formula  symmetry  functional  result
Ni4AlPSe4  P3m1  r2SCAN+rVV10  cell volume 350.4 Å³; number of formula units Z 2
NiMo(BO3)2  R-3  r2SCAN+U  cell volume (hexagonal axes, 30 atoms) 279.9 Å³; volume per atom 9.330 Å³